At the r²SCAN+SOC level, CaCu2F8 (I422) (remark: The undoped crystal's own electrons and holes change the coefficient by 10 μV/K or more up to 10¹⁸ per cm³ at 900 K, and the second set's often at heavier doping and lower temperature too. Those values hang on the gap, and on giving electrons and holes the same relaxation time. r2SCAN usually makes a gap too narrow. HSE06 gives these bands a gap of 3.84 eV; The holes are so heavy that they may hop rather than move in bands, which the calculation assumes) shows a thermoelectric power of the undoped crystal at 900 K with density-of-states scattering of -621 μV K⁻¹.
At the r²SCAN+SOC level, BaScS2F (P4/mmm) shows a thermoelectric power of the undoped crystal at 900 K with density-of-states scattering of -455 μV K⁻¹.
According to r²SCAN+SOC, SrS2 (I4/mcm) has a thermoelectric power of the undoped crystal at 900 K with density-of-states scattering of 720 μV K⁻¹.
At the HSE06+SOC level, CaGaGe (P63/mmc) shows a thermoelectric power of the undoped crystal at 300 K with density-of-states scattering of 22 μV K⁻¹ and a thermoelectric power of the undoped crystal at 900 K with density-of-states scattering of 19 μV K⁻¹.
According to r²SCAN+SOC, RbCuPdSe5 (P21/m) (remark: The undoped crystal's own electrons and holes change the coefficient by 10 μV/K or more up to 10¹⁸ per cm³ at 900 K, and the second set's often at heavier doping and lower temperature too. Those values hang on the gap, and on giving electrons and holes the same relaxation time. r2SCAN usually makes a gap too narrow. HSE06 gives these bands a gap of 1.75 eV) has a thermoelectric power of the undoped crystal at 600 K with density-of-states scattering of -411 μV K⁻¹ and a thermoelectric power of the undoped crystal at 900 K with density-of-states scattering of -335 μV K⁻¹.
At the HSE06+SOC level, Bi3O3S (R-3) shows a thermoelectric power of the undoped crystal at 300 K with density-of-states scattering of -28 μV K⁻¹, a thermoelectric power of the undoped crystal at 600 K with density-of-states scattering of -15 μV K⁻¹ and a thermoelectric power of the undoped crystal at 900 K with density-of-states scattering of -4 μV K⁻¹.
According to r²SCAN+SOC, MgCd2ZnSe4 (I-4) has a thermoelectric power of the undoped crystal at 900 K with density-of-states scattering of -922 μV K⁻¹.
According to r²SCAN+SOC, CuHg2GaSe4 (I-42m) (remark: The undoped crystal's own electrons and holes change the coefficient by 10 μV/K or more up to 10¹⁹ per cm³ at 300 K, up to 10²⁰ at 600 K and up to 10²⁰ at 900 K, and the second set's often at heavier doping and lower temperature too. Those values, of which some even have their sign reversed, hang on the gap, and on giving electrons and holes the same relaxation time. r2SCAN can close a real gap) has a thermoelectric power of the undoped crystal at 300 K with density-of-states scattering of -67 μV K⁻¹, a thermoelectric power of the undoped crystal at 600 K with density-of-states scattering of -44 μV K⁻¹ and a thermoelectric power of the undoped crystal at 900 K with density-of-states scattering of -36 μV K⁻¹.
At the HSE06+SOC level, AgAuP3 (C2/m) shows a thermoelectric power of the undoped crystal at 300 K with density-of-states scattering of -470 μV K⁻¹, a thermoelectric power of the undoped crystal at 600 K with density-of-states scattering of -314 μV K⁻¹ and a thermoelectric power of the undoped crystal at 900 K with density-of-states scattering of -258 μV K⁻¹.
At the r²SCAN+SOC level, ordered ZnGe0.5Si0.5As2 (I-42m) (remark: The undoped crystal's own electrons and holes change the coefficient by 10 μV/K or more up to 10¹⁹ per cm³ at 300 K, up to 10²⁰ at 600 K and up to 10²⁰ at 900 K, and the second set's often at heavier doping and lower temperature too. Those values, of which some even have their sign reversed, hang on the overlap, and on giving electrons and holes the same relaxation time. r2SCAN can close a real gap. HSE06 gives these bands a gap of 0.35 eV) shows a thermoelectric power of the undoped crystal at 300 K with density-of-states scattering of -86 μV K⁻¹, a thermoelectric power of the undoped crystal at 600 K with density-of-states scattering of -93 μV K⁻¹ and a thermoelectric power of the undoped crystal at 900 K with density-of-states scattering of -86 μV K⁻¹.
According to HSE06+SOC, AsSeS (C2/m) has a thermoelectric power of the undoped crystal at 600 K with density-of-states scattering of -558 μV K⁻¹ and a thermoelectric power of the undoped crystal at 900 K with density-of-states scattering of -392 μV K⁻¹.
At the r²SCAN+SOC level, skutterudite RhAs3 (remark: The undoped crystal's own electrons and holes change the coefficient by 10 μV/K or more up to 10¹⁸ per cm³ at 300 K, up to 10¹⁹ at 600 K and up to 10¹⁹ at 900 K, and the second set's often at heavier doping and lower temperature too. Those values hang on the gap, and on giving electrons and holes the same relaxation time. r2SCAN can close a real gap. HSE06 gives these bands a gap of 0.04 eV) shows a thermoelectric power of the undoped crystal at 300 K with density-of-states scattering of 61 μV K⁻¹, a thermoelectric power of the undoped crystal at 600 K with density-of-states scattering of 45 μV K⁻¹ and a thermoelectric power of the undoped crystal at 900 K with density-of-states scattering of 41 μV K⁻¹.
According to r²SCAN+SOC, arsenopyrite-type FeSbS (remark: The undoped crystal's own electrons and holes change the coefficient by 10 μV/K or more up to 10¹⁸ per cm³ at 600 K and up to 10²⁰ at 900 K, and the second set's often at heavier doping and lower temperature too. Those values, of which some even have their sign reversed, hang on the gap, and on giving electrons and holes the same relaxation time. r2SCAN usually makes a gap too narrow) has a thermoelectric power of the undoped crystal at 600 K with density-of-states scattering of 132 μV K⁻¹ and a thermoelectric power of the undoped crystal at 900 K with density-of-states scattering of -95 μV K⁻¹.
According to r²SCAN+SOC, TiSb2 (I4/mcm) (remark: The undoped crystal's own electrons and holes change the coefficient by 10 μV/K or more up to 10²¹ per cm³ at 300 K, up to 10²¹ at 600 K and up to 10²¹ at 900 K, and the second set's often at heavier doping and lower temperature too. Those values, of which some even have their sign reversed, hang on the overlap, and on giving electrons and holes the same relaxation time. HSE06 gives these bands no gap) has a thermoelectric power of the undoped crystal at 300 K with density-of-states scattering of 9 μV K⁻¹, a thermoelectric power of the undoped crystal at 600 K with density-of-states scattering of 18 μV K⁻¹ and a thermoelectric power of the undoped crystal at 900 K with density-of-states scattering of 21 μV K⁻¹.
According to HSE06+SOC, MgIn2SnAs4 (I-42m) has a thermoelectric power of the undoped crystal at 600 K with density-of-states scattering of -698 μV K⁻¹ and a thermoelectric power of the undoped crystal at 900 K with density-of-states scattering of -454 μV K⁻¹.
At the r²SCAN+SOC level, SmSF (P4/nmm) shows a thermoelectric power of the undoped crystal at 900 K with density-of-states scattering of -845 μV K⁻¹.
At the r²SCAN+SOC level, SC16 GaAs (Pa-3) (remark: The undoped crystal's own electrons and holes change the coefficient by 10 μV/K or more up to 10¹⁹ per cm³ at 300 K, up to 10¹⁹ at 600 K and up to 10²⁰ at 900 K, and the second set's often at heavier doping and lower temperature too. Those values, of which some even have their sign reversed, hang on the gap, and on giving electrons and holes the same relaxation time. r2SCAN can close a real gap) shows a thermoelectric power of the undoped crystal at 300 K with density-of-states scattering of -74 μV K⁻¹, a thermoelectric power of the undoped crystal at 600 K with density-of-states scattering of -59 μV K⁻¹ and a thermoelectric power of the undoped crystal at 900 K with density-of-states scattering of -50 μV K⁻¹.
According to r²SCAN+SOC, beta-SrSi2 (remark: The undoped crystal's own electrons and holes change the coefficient by 10 μV/K or more up to 10²¹ per cm³ at 300 K, up to 10²¹ at 600 K and up to 10²¹ at 900 K, and the second set's often at heavier doping and lower temperature too. Those values, of which some even have their sign reversed, hang on the overlap, and on giving electrons and holes the same relaxation time. r2SCAN can close a real gap. HSE06 gives these bands no gap) has a thermoelectric power of the undoped crystal at 300 K with density-of-states scattering of -3 μV K⁻¹, a thermoelectric power of the undoped crystal at 600 K with density-of-states scattering of -7 μV K⁻¹ and a thermoelectric power of the undoped crystal at 900 K with density-of-states scattering of -12 μV K⁻¹.
According to r²SCAN+SOC, Zn2TeS (Cm) has a thermoelectric power of the undoped crystal at 900 K with density-of-states scattering of -835 μV K⁻¹.
According to r²SCAN+SOC, KNdTe2 (R-3m) has a thermoelectric power of the undoped crystal at 600 K with density-of-states scattering of 629 μV K⁻¹ and a thermoelectric power of the undoped crystal at 900 K with density-of-states scattering of 339 μV K⁻¹.
According to r²SCAN+SOC, CuGa5S8 (P-42m) has a thermoelectric power of the undoped crystal at 900 K with density-of-states scattering of -721 μV K⁻¹.
At the HSE06+SOC level, BaAgP (P63/mmc) shows a thermoelectric power of the undoped crystal at 600 K with density-of-states scattering of 582 μV K⁻¹ and a thermoelectric power of the undoped crystal at 900 K with density-of-states scattering of 415 μV K⁻¹.
At the HSE06+SOC level, rock-salt YP (Fm-3m) shows a thermoelectric power of the undoped crystal at 300 K with density-of-states scattering of -9 μV K⁻¹, a thermoelectric power of the undoped crystal at 600 K with density-of-states scattering of -16 μV K⁻¹ and a thermoelectric power of the undoped crystal at 900 K with density-of-states scattering of -20 μV K⁻¹.
According to HSE06+SOC, Ag2Sc2HfS6 (P-31m) has a thermoelectric power of the undoped crystal at 900 K with density-of-states scattering of 233 μV K⁻¹.
At the HSE06+SOC level, Sc2Te3 (Fddd) shows a thermoelectric power of the undoped crystal at 300 K with density-of-states scattering of 362 μV K⁻¹, a thermoelectric power of the undoped crystal at 600 K with density-of-states scattering of 204 μV K⁻¹ and a thermoelectric power of the undoped crystal at 900 K with density-of-states scattering of 149 μV K⁻¹.
According to r²SCAN+SOC, FeAs4 (C2/m) (remark: The undoped crystal's own electrons and holes change the coefficient by 10 μV/K or more up to 10¹⁸ per cm³ at 300 K, up to 10¹⁹ at 600 K and up to 10²⁰ at 900 K, and the second set's often at heavier doping and lower temperature too. Those values hang on the gap, and on giving electrons and holes the same relaxation time. r2SCAN usually makes a gap too narrow. HSE06 gives these bands a gap of 0.66 eV) has a thermoelectric power of the undoped crystal at 300 K with density-of-states scattering of -53 μV K⁻¹, a thermoelectric power of the undoped crystal at 600 K with density-of-states scattering of 70 μV K⁻¹ and a thermoelectric power of the undoped crystal at 900 K with density-of-states scattering of 93 μV K⁻¹.
At the HSE06+SOC level, BaSrGe (Pnma) shows a thermoelectric power of the undoped crystal at 300 K with density-of-states scattering of -395 μV K⁻¹, a thermoelectric power of the undoped crystal at 600 K with density-of-states scattering of -225 μV K⁻¹ and a thermoelectric power of the undoped crystal at 900 K with density-of-states scattering of -172 μV K⁻¹.
At the r²SCAN+SOC level, YZnSn (P63/mmc) (remark: The undoped crystal's own electrons and holes change the coefficient by 10 μV/K or more up to 10²¹ per cm³ at 300 K, up to 10²¹ at 600 K and up to 10²¹ at 900 K, and the second set's often at heavier doping and lower temperature too. Those values, of which some even have their sign reversed, hang on the overlap, and on giving electrons and holes the same relaxation time. r2SCAN can close a real gap. HSE06 gives these bands no gap) shows a thermoelectric power of the undoped crystal at 300 K with density-of-states scattering of -11 μV K⁻¹, a thermoelectric power of the undoped crystal at 600 K with density-of-states scattering of -10 μV K⁻¹ and a thermoelectric power of the undoped crystal at 900 K with density-of-states scattering of -6 μV K⁻¹.
According to r²SCAN+SOC, Li2BaCd2Ge2 (R-3m) (remark: The undoped crystal's own electrons and holes change the coefficient by 10 μV/K or more up to 10²¹ per cm³ at 300 K, up to 10²¹ at 600 K and up to 10²¹ at 900 K, and the second set's often at heavier doping and lower temperature too. Those values, of which some even have their sign reversed, hang on the overlap, and on giving electrons and holes the same relaxation time. r2SCAN can close a real gap. HSE06 gives these bands no gap) has a thermoelectric power of the undoped crystal at 300 K with density-of-states scattering of -22 μV K⁻¹, a thermoelectric power of the undoped crystal at 600 K with density-of-states scattering of -24 μV K⁻¹ and a thermoelectric power of the undoped crystal at 900 K with density-of-states scattering of -21 μV K⁻¹.
At the r²SCAN+SOC level, AgAlSnTe4 (I-4) (remark: The undoped crystal's own electrons and holes change the coefficient by 10 μV/K or more up to 10¹⁹ per cm³ at 900 K, and the second set's often at heavier doping and lower temperature too. Those values hang on the gap, and on giving electrons and holes the same relaxation time. r2SCAN usually makes a gap too narrow. HSE06 gives these bands a gap of 0.96 eV) shows a thermoelectric power of the undoped crystal at 300 K with density-of-states scattering of 364 μV K⁻¹, a thermoelectric power of the undoped crystal at 600 K with density-of-states scattering of -16 μV K⁻¹ and a thermoelectric power of the undoped crystal at 900 K with density-of-states scattering of -111 μV K⁻¹.
At the r²SCAN+SOC level, Rh2TeO6 (P42/mnm) (remark: The undoped crystal's own electrons and holes change the coefficient by 10 μV/K or more up to 10²⁰ per cm³ at 300 K, up to 10²¹ at 600 K and up to 10²¹ at 900 K, and the second set's often at heavier doping and lower temperature too. Those values, of which some even have their sign reversed, hang on the gap, and on giving electrons and holes the same relaxation time. r2SCAN usually makes a gap too narrow. HSE06 gives these bands a gap of 1.50 eV) shows a thermoelectric power of the undoped crystal at 300 K with density-of-states scattering of -258 μV K⁻¹, a thermoelectric power of the undoped crystal at 600 K with density-of-states scattering of -190 μV K⁻¹ and a thermoelectric power of the undoped crystal at 900 K with density-of-states scattering of -170 μV K⁻¹.
According to r²SCAN+SOC, Cu2CdGeTeSe3 (Cm) (remark: The undoped crystal's own electrons and holes change the coefficient by 10 μV/K or more up to 10¹⁸ per cm³ at 300 K, up to 10¹⁹ at 600 K and up to 10²⁰ at 900 K, and the second set's often at heavier doping and lower temperature too. Those values, of which some even have their sign reversed, hang on the gap, and on giving electrons and holes the same relaxation time. r2SCAN usually makes a gap too narrow. HSE06 gives these bands a gap of 0.72 eV) has a thermoelectric power of the undoped crystal at 300 K with density-of-states scattering of -164 μV K⁻¹, a thermoelectric power of the undoped crystal at 600 K with density-of-states scattering of -82 μV K⁻¹ and a thermoelectric power of the undoped crystal at 900 K with density-of-states scattering of -55 μV K⁻¹.